DFT results

r2SCAN gives monoclinic Nb₅W₅Mo₂ (C2/m, #12) a cell volume V of 398.4 Å³ and a number of formula units Z of 2.
PBEsol predicts that tetragonal Al₂O₂Se (I4/mmm, #139) has a cell volume V (Z = 2) of 122.8 Å³.
r2SCAN gives orthorhombic YbThNi₂Sn (Imm2, #44) a cell volume V of 205.1 Å³ and a number of atoms in the cell of 10.
r²SCAN+rVV10 gives cubic CaY₇Bi₂Se₆ (Fm3̄m, #225) a cell volume V (Z = 4) of 1660 Å³.
PET-OMat-S (machine-learned potential) predicts that rhombohedral Mg₂Zn₅S₇ (R3m, #160) has a cell volume V (hexagonal axes, 42 atoms) of 882.3 Å³.
r²SCAN+rVV10 predicts that orthorhombic SrSn₂O₃ (Pcca, #54) has a cell volume V of 538.8 Å³ and a number of atoms in the cell of 24.
r2SCAN gives orthorhombic ScTaC₂ (Pmmn, #59) a cell volume V of 93.92 Å³, a number of formula units Z of 2 and a volume per atom of 11.74 Å³.
r2SCAN gives monoclinic Mn₄As₃ (C2/m, #12) a cell volume V of 479.1 Å³, a number of atoms in the cell of 28 and a volume per atom of 17.11 Å³.
r2SCAN predicts that triclinic BiZn₂VO₆ (P1̄, #2) has a cell volume V (Z = 2) of 259.8 Å³.
r²SCAN+D3 predicts that orthorhombic YTe₃ (Cmcm, #63) has a cell volume V (Z = 4) of 477.9 Å³.
SevenNet-l3i5 (machine-learned potential) gives D023 ZrAl3 (I4/mmm) a cell volume V of 279.8 Å³ and a number of atoms in the cell of 16.
GFN1-xTB (tight binding) predicts that tetragonal PbBi₂Te₄ (I4̄m2, #119) has a cell volume V (14 atoms) of 453.9 Å³ and a volume per atom of 32.42 Å³.
PBEsol gives tetragonal CrFe₂Ru (I4/mmm, #139) (remark: doubtful) a cell volume V (8 atoms) of 90.41 Å³.
PBEsol predicts that hexagonal NbSiC₂ (P6₃mc, #186) has a cell volume V (16 atoms) of 194.7 Å³.
MACE-MPA-0 (machine-learned potential) gives InAlNSb (P3m1) a cell volume V (Z = 1) of 89.02 Å³.
PBE gives rhombohedral Co₂Ni₆Al₅Si₃ (R3, #146) a cell volume V (hexagonal axes) of 568.3 Å³, a number of atoms in the cell of 48 and a volume per atom of 11.84 Å³.